Simulation summary

DFT-r2SCAN gives Sr3ZnCuO5 in Imm2 a volume of the conventional unit cell of 283.9 Å³ and a number of atoms in the cell of 20. DFT-PBEsol predicts that LuAs2P in Pm has a volume of the conventional unit cell (Z = 1) of 77.69 Å³. rev-vdW-DF2 predicts that Sr$_4$O$_3$ in R-3m has a volume of the conventional unit cell (hexagonal axes) of 441.6 Å³ and a number of formula units Z of 3. SevenNet-l3i5 (machine-learned potential) gives InSc$_2$Si$_2$ in P4/mbm a volume of the conventional unit cell of 190.7 Å³, a number of formula units Z of 2 and a volume per atom of 19.07 Å³. r2SCAN+rVV10 predicts that CaTlNaBr$_6$ in P-31c has a volume of the conventional unit cell of 565.6 Å³, a number of formula units Z of 2 and a volume per atom of 31.42 Å³. DFT-r2SCAN gives Ga$_5$Rh$_6$Ta in Cmmm a volume of the conventional unit cell (24 atoms) of 336.0 Å³. r2SCAN+U gives columbite nickel(II) niobate a volume of the conventional unit cell (36 atoms) of 403.2 Å³ and a volume per atom of 11.20 Å³. DFT (LDA) predicts that HfO2 in Pmn21 has a volume of the conventional unit cell (Z = 2) of 64.56 Å³. DFT-r2SCAN gives NiCoSi$_2$ in P2$_1$ a volume of the conventional unit cell of 86.08 Å³ and a number of formula units Z of 2. rev-vdW-DF2 predicts that InGaAl3B3N8 in Pm has a volume of the conventional unit cell (16 atoms) of 151.2 Å³. vdW-DF predicts that BiGeTe$_2$ in R-3m has a volume of the conventional unit cell (hexagonal axes) of 402.5 Å³, a number of atoms in the cell of 12 and a volume per atom of 33.54 Å³. WC predicts that chalcopyrite zinc silicon diphosphide has a volume of the conventional unit cell of 299.9 Å³ and a number of formula units Z of 4. RPBE gives rock-salt titanium(III) nitride a volume of the conventional unit cell of 78.38 Å³ and a number of formula units Z of 4. r2SCAN+U gives UO$_3$ (uranic oxide) in Pm-3n a volume of the conventional unit cell of 80.08 Å³ and a number of atoms in the cell of 8. r2SCAN+rVV10 gives SnSi$_4$C$_3$Ge$_2$ in Imm2 a volume of the conventional unit cell (Z = 2) of 319.6 Å³. HSEsol predicts that LaRbSe$_2$ in R-3m has a volume of the conventional unit cell (hexagonal axes) of 397.6 Å³ and a number of atoms in the cell of 12. PET-MAD-S 1.6 (machine-learned potential) gives Pd in Fm-3m a volume of the conventional unit cell (4 atoms) of 59.54 Å³. AM05 predicts that AlB2-type titanium diboride in P6/mmm has a volume of the conventional unit cell (Z = 1) of 25.06 Å³. DFT-HSE06 predicts that Ga$_2$Y in P6/mmm has a volume of the conventional unit cell of 62.97 Å³, a number of formula units Z of 1 and a volume per atom of 20.99 Å³. DFT-r2SCAN predicts that Zn$_2$CaF$_6$ in C2/m has a volume of the conventional unit cell (Z = 2) of 243.7 Å³ and a volume per atom of 13.54 Å³. r2SCAN+rVV10 gives Ti$_2$O$_7$S in C2/m a volume of the conventional unit cell of 531.6 Å³ and a number of atoms in the cell of 40. DFT-r2SCAN predicts that In$_2$Y$_4$O in I4/mmm has a volume of the conventional unit cell (Z = 2) of 352.8 Å³. MACE-MPA-0 (machine-learned potential) gives BC$_2$O in P222$_1$ (remark: doubtful: it relaxed to a cell whose proportions differ from the given one's by over 8%) a volume of the conventional unit cell (Z = 2) of 60.43 Å³. DFT (LDA) predicts that Cd$_2$Rb$_5$As$_3$ in I4/mmm has a volume of the conventional unit cell of 612.5 Å³, a number of atoms in the cell of 20 and a volume per atom of 30.63 Å³.